Simulation summary

aluminum monoselenide (space group R3m, #160) by r2SCAN meta-GGA -> non-SOC r2SCAN band gap 1.52 eV
full-Heusler Ru2TiAl by r2SCAN meta-GGA -> ħω_p (intraband, unscreened) 4.85 eV, energy of the lowest plasmon mode 8.17 eV, solar absorptance at zero transmittance 48 %, fraction of daylight transmitted by a 10-nm-thick film 19 %, interband ε_2 averaged over 800–2500 nm 12
Mn2CrSe3S (space group Cm) by r2SCAN meta-GGA -> plasma frequency 1.69 eV, square root of the mean-square Fermi velocity 2.93 ×10⁵ m/s, ρ_0λ product 53.1 ×10⁻¹⁶ Ω m², minimum plasma energy ħω_p 1.48 eV, ħω_p (max) 1.78 eV, ρλ product along the best axis 46.3 ×10⁻¹⁶ Ω m²
Na2 O4 Sb1 Tl1 (space group I-42m, #121) by HSE06 hybrid DFT -> density 5.234 g cm⁻³, mean nearest-neighbour distance 2.115 Å, unit-cell parameter a 5.869 Å, cell length c 8.035 Å, Sb-site bond length averaged over the 4 nearest neighbours 1.888 Å
Ca2 Ge1 Te4 (space group P2_1/m, #11) by PET-OMat-S (machine-learned potential) -> formation enthalpy -0.83 eV/atom
Ca1 Cu2 In1 S4 (space group I-42m, #121) by r2SCAN meta-GGA -> density 4.277 g cm⁻³, mean nearest-neighbour distance 2.447 Å, unit-cell parameter a 6.490 Å, cell length c 7.563 Å, Cu-site bond length averaged over the 4 nearest neighbours 2.353 Å
LaFeN2 (space group P3121) by r2SCAN meta-GGA -> density 6.26 g cm⁻³, crystal binding energy relative to isolated atoms 5.56 eV/atom
C15 LuFe2 (space group Fd-3m, #227) by r2SCAN meta-GGA -> Lu 5d partial density of states at the Fermi level per eV per Lu atom 0.81, Lu 4f partial density of states at the Fermi level per eV per Lu atom 0.007, Fe 3d partial density of states at the Fermi level per eV per Fe atom 0.87
Ag2 Cr1 F1 S2 (space group P-3m1, #164) by r2SCAN meta-GGA -> Pugh's ratio B/G 5.63, longitudinal sound velocity 4.21 km s⁻¹, shear wave velocity 1.59 km s⁻¹, average acoustic velocity 1.81 km s⁻¹, Debye temperature (Θ_D) 212 K, κ_min 0.64 W/m-K
tungsten monoboride (001)/LiAlGe(110) interface by r2SCAN+rVV10 -> smallest cross-interface atomic separation 2.13 Å, interface dipole 0.94 eV
Hg1 O18 W6 (space group P6, #168), temperature: 300 by HSE06 hybrid DFT -> κ_ph at 300 K along the most thermally conductive direction, from the BTE at the HSE06 level 8.83 W/m-K, Tr(κ_L)/3 of the isotope-pure crystal at 300 K from the phonon Boltzmann equation with HSE06 5.05 W/m-K, τ_4ph⁻¹/τ_tot⁻¹ for heat-carrying phonons at T = 300 K (HSE06, Boltzmann equation) 5.0 %, Λ at κ_cum/κ_L = 0.5 (HSE06 phonon BTE, 300 K) 12.4 nm, aa component of the lattice thermal conductivity tensor at 300 K (phonon Boltzmann equation, DFT-HSE06) 3.12 W/m-K, lattice thermal conductivity along the b axis at 300 K from the Boltzmann transport equation with HSE06 3.12 W/m-K
Ba2Pd6InBi (space group C2/m) by r2SCAN meta-GGA -> magnitude of C_Q(In) 479 MHz, highest pure quadrupole resonance frequency of indium 79.8 MHz, principal EFG component V_zz at the Bi site 12.3 ×10²¹ V/m², (V_xx − V_yy)/V_zz at the Bi site 0.37, magnitude of C_Q(Bi) 126 MHz, highest pure quadrupole resonance frequency of bismuth 20.7 MHz
rock salt terbium monotelluride by r2SCAN+rVV10 -> λ at the reflectance dip 460 nm, reflectance at the local minimum of the reflection spectrum 9 %
Al1 Ni1 O4 Sc1 (space group Imma, #74) by r2SCAN+U -> m*_h,a 0.75 m_e, hole effective mass along the b axis 4.6 m_e
Mo4 Ta5 W1 (space group P4/mmm, #123) by r2SCAN meta-GGA (remark: metallic, and in good metals electrons carry most of the heat) -> Pugh's ratio B/G 3.12, longitudinal sound velocity 4.87 km s⁻¹, shear wave velocity 2.31 km s⁻¹, average acoustic velocity 2.60 km s⁻¹, Debye temperature (Θ_D) 302 K, κ_min 0.81 W/m-K
potassium tetrafluorocobaltate(II) (space group C2/m, #12) by r2SCAN+U -> bulk modulus B 53 GPa
Fm-3m Ca(100) on P-3m1 CaZn2As2(10-11) by r2SCAN+rVV10 with HSE06 band edges (remark: this method failed a lab check: a barrier's change between two metals on one substrate) -> barrier height Φ_Bn 0.685 eV, barrier height Φ_Bp 0.529 eV
Ca5 P4 V1 (space group P2_1/m, #11) by r2SCAN meta-GGA -> volume 23.0 Å3/atom
Ba1 Mn2 O10 Si2 Ti1 (space group P2_1/m, #11) by r2SCAN+U -> magnetic Curie temperature 187 K, mean-field ordering temperature 434 K, Weiss temperature 433 K, total magnon bandwidth W_mag 107 meV
calcium tartrate (space group C222_1, #20), temp. 300 K by r2SCAN meta-GGA -> c-axis lattice thermal conductivity of a single 100 nm grain 1.3 W/m-K
Cr3 V2 W1 (space group Cmmm, #65) by r2SCAN meta-GGA -> second-order elastic constant C11 269 GPa, second-order elastic constant C12 156 GPa, second-order elastic constant C13 90.7 GPa, second-order elastic constant C22 255 GPa, second-order elastic constant C23 85.0 GPa, second-order elastic constant C33 336 GPa
K1 O8 P2 Sb1 (space group R-3, #148) by r2SCAN meta-GGA -> nearest-neighbour P–O distance 1.48 Å, nearest-neighbour Sb–O distance 1.96 Å, nearest-neighbour K–O distance 2.94 Å
C2 Hf3 N1 (space group P-3m1, #164) by r2SCAN meta-GGA -> DOS near E_F (about ±0.2 eV) 0.148 states/eV per atom, isotropic shear modulus μ (Hill approximation) 201.9 GPa, VRH Young's modulus 479.6 GPa, elastic tensor component C11 528.2 GPa, elastic tensor component C12 121.6 GPa, elastic tensor component C13 121.9 GPa
I4/m Nb5Se4(110) on Pm-3m TiRu(100) by r2SCAN+rVV10 -> work of separation W_sep 2.36 J m⁻², smallest cross-interface atomic separation 2.39 Å, Φ(Nb5Se4) − Φ(TiRu) -0.01 eV